Simulation summary

Task: estimate the DFT-LDA result for hexagonal TiPtGe [P63/mmc].
Answer: cell volume V 89.30 Å³, number of formula units Z 2 and volume per atom 14.88 Å³

Q: What does WC give for cubic GeC2N4 [Pn-3m]?
A: The unit cell volume (14 atoms) is 326.1 Å³.

Q: What does r²SCAN give for NaSbSCl2 [Cmcm]?
A: The cell volume is 630.4 Å³ and the number of atoms in the cell is 20.

Q: What does HSE give for hexagonal ordered Sn2NTe0.5Se0.5 [P-6m2]?
A: The unit cell volume is 163.7 Å³ and the number of atoms in the cell is 8.

Q: What does HSE give for Sc2RhAu [P4/mmm]?
A: The conventional cell volume (4 atoms) is 72.10 Å³.

Q: What does GGA-PBEsol give for MgCdZnS3 [C2221]?
A: The volume of the unit cell (Z = 4) is 529.5 Å³.

Task: estimate the r2SCAN+rVV10 result for monoclinic CsTlI4 [P21/c].
Answer: unit-cell volume 1103 Å³ and number of formula units Z 4

Q: What does r2SCAN+rVV10 give for AlB2-type MgB2 [P6/mmm]?
A: The conventional cell volume is 28.55 Å³ and the number of formula units Z is 1.

Q: What does r²SCAN give for orthorhombic Hf2TiO6 [Pbcn]?
A: The cell volume V (36 atoms) is 411.8 Å³ and the volume per atom is 11.44 Å³.

Task: estimate the GGA-PBEsol result for cubic ScAuZn2 [F-43m].
Answer: cell volume (16 atoms) 259.2 Å³ and volume per atom 16.20 Å³

Q: What does r2SCAN+U give for VO2(B) [C2/m]?
A: The unit cell volume (24 atoms) is 273.1 Å³.

Q: What does PET-OMat-S (machine-learned potential) give for MoCo [R-3m] (remark: not the ground state)?
A: The cell volume V (hexagonal axes) is 79.66 Å³ and the number of formula units Z is 3.

Task: estimate the r²SCAN result for orthorhombic Pd2CdIn5 [Amm2].
Answer: volume of the conventional unit cell (Z = 2) 343.2 Å³ and volume per atom 21.45 Å³

Q: What does HSE give for rhombohedral Na4ZnAs2 [R-3m]?
A: The cell volume (hexagonal axes, Z = 3) is 569.3 Å³.

Q: What does HSE give for tetragonal CaY2Pt2Au [I4mm]?
A: The unit-cell volume is 530.6 Å³ and the number of atoms in the cell is 24.

Task: estimate the revTPSS result for rhombohedral Mn3GeC [R-3m].
Answer: conventional cell volume (hexagonal axes) 163.8 Å³ and number of formula units Z 3